First-principles data

Compound & Space group & Case & Method & Remark & Result \\
\hline
AlF₁₀FeGaMn & Cm & - & PBEsol & - & largest spin moment on one atom 4.648 μB; energy of mixing from MnFeGa2F10 and MnFeAl2F10 in the C2/m structure -0.874 meV/atom \\
Cd₃MnO₄ & Pm-3m & -4.5% strain applied along the [001] axis & LDA & doubtful: differences from other cells or methods may come from unequal k-meshes, smearings or other settings & largest spin moment on one atom 4.058 μB \\